Simulation summary

rhombohedral barium lanthanum titanium oxide BaLa2TiO6 (R32) was studied in DFT-LDA, where its cell volume (hexagonal axes, Z = 3) equals 504.4 Å³.
rhombohedral indium gallium phosphide InGaP2 (R-3m) was studied in DFT (PBE), where its cell volume V (hexagonal axes) equals 229.9 Å³ and its number of formula units Z equals 3.
Within SevenNet-l3i5 (machine-learned potential), Li4RuIrO6 (C2) is found to have a unit-cell volume of 224.2 Å³ and a number of atoms in the cell of 24.
orthorhombic CdSiPBi (I212121) was studied in DFT-LDA, where its cell volume (16 atoms) equals 408.6 Å³.
Within r2SCAN meta-GGA, RbNaCu2O4 (Pnma) is found to have a volume of the conventional unit cell of 518.4 Å³, a number of formula units Z of 4 and a volume per atom of 16.20 Å³.
Ti5WMn4 (P4/mmm) was studied in MACE-MPA-0 (machine-learned potential), where its unit cell volume (10 atoms) equals 138.2 Å³ and its volume per atom equals 13.82 Å³.
Within r2SCAN meta-GGA, ScHf3N5 (Cm) is found to have a volume of the conventional unit cell (18 atoms) of 230.0 Å³.
Within r2SCAN meta-GGA, monoclinic cesium sodium iridium oxide Cs2Na2IrO4 (C2/m) is found to have a unit cell volume of 658.8 Å³ and a number of atoms in the cell of 36.
Within vdW-DF-cx, orthorhombic NbWS3Te (Pmm2) is found to have a conventional cell volume of 243.8 Å³ and a number of formula units Z of 2.
Within SOGGA, Ti3Zn2Ge (P4/mmm) is found to have a unit cell volume of 88.99 Å³, a number of atoms in the cell of 6 and a volume per atom of 14.83 Å³.
Within r2SCAN meta-GGA, tetragonal K2ReCl4F2 (I4/mmm) is found to have a unit cell volume (Z = 2) of 428.6 Å³.
Within r2SCAN meta-GGA, tetragonal Os-Ga-Al compound OsGaAl2 (P42/mnm) is found to have a unit cell volume of 282.9 Å³ and a number of atoms in the cell of 16.
monoclinic Cu2Al2SeSTe2 (C2) was studied in SevenNet-0+D3(BJ) (machine-learned potential), where its unit cell volume equals 367.7 Å³, its number of formula units Z equals 2 and its volume per atom equals 22.98 Å³.
Within DFT (PBEsol), orthorhombic cesium silver hafnium selenide Cs2Ag2HfSe4 (C222) is found to have a cell volume V (18 atoms) of 548.0 Å³.
monoclinic indium gallium aluminum nitride In2GaAlN4 (Pm) was studied in GFN1-xTB (tight binding), where its cell volume equals 119.0 Å³ and its number of atoms in the cell equals 8.
Within DFT (PBEsol), MgCd2Zn2O5 (C222) is found to have a conventional cell volume (40 atoms) of 538.7 Å³.
tetragonal CaRhGeSi2 (I4mm) was studied in PET-OMat-S (machine-learned potential), where its conventional cell volume (Z = 2) equals 181.2 Å³.
Within SevenNet-0 (machine-learned potential), CsNaMg2Sb2 (C2/m) is found to have a unit cell volume of 404.8 Å³ and a number of atoms in the cell of 12.
trigonal titanium gold boride TiAuB (P-3m1) was studied in GAM, where its conventional cell volume equals 79.00 Å³ and its number of atoms in the cell equals 6.
CsCl-type TiFe was studied in PET-OMat-S (machine-learned potential), where its unit cell volume (2 atoms) equals 25.77 Å³.
Within r2SCAN meta-GGA, rhombohedral MnGeO3 (manganese metagermanate) (R32) (remark: not the ground state) is found to have a unit cell volume (hexagonal axes, Z = 6) of 309.8 Å³ and a volume per atom of 10.33 Å³.
Within PET-OMat-S (machine-learned potential), InGa2P3 (I-4m2) is found to have a volume of the conventional unit cell of 271.7 Å³, a number of formula units Z of 2 and a volume per atom of 22.64 Å³.
monoclinic SrCaLaTaO6 (Cm) was studied in r2SCAN meta-GGA, where its conventional cell volume equals 294.5 Å³ and its number of formula units Z equals 2.
cubic barium palladium arsenide BaPdAs (P213) was studied in r2SCAN meta-GGA, where its cell volume (Z = 4) equals 312.7 Å³.
tetragonal La-Mo compound LaMo5 (P4/mmm) was studied in DFT (PBEsol), where its unit cell volume equals 105.5 Å³ and its number of formula units Z equals 1.
cubic PbOSe (P213) was studied in DFT (PBEsol), where its unit cell volume (12 atoms) equals 231.7 Å³ and its volume per atom equals 19.31 Å³.
Within DFT (PBEsol), scheelite lanthanum orthoniobate is found to have a cell volume of 332.2 Å³ and a number of formula units Z of 4.
orthorhombic Lu2S3 (lutetium sesquisulfide) (Pnma) was studied in rVV10, where its unit cell volume equals 415.9 Å³ and its number of atoms in the cell equals 20.
tetragonal Nb-Mn-Ru compound NbMnRu2 (P4/mmm) was studied in r2SCAN meta-GGA, where its cell volume V equals 58.80 Å³ and its number of atoms in the cell equals 4.
Within AM05, monoclinic cesium lithium magnesium oxide CsLiMgO2 (C2/m) is found to have a unit cell volume of 308.4 Å³, a number of formula units Z of 4 and a volume per atom of 15.42 Å³.
Within r2SCAN meta-GGA, orthorhombic Y-Fe-Rh-Ga compound Y2FeRhGa4 (Amm2) is found to have a conventional cell volume (16 atoms) of 287.2 Å³.
Within DFT (PBEsol), hexagonal Ca-La-Hg compound CaLaHg4 (P6/mmm) is found to have a volume of the conventional unit cell of 150.1 Å³ and a number of atoms in the cell of 6.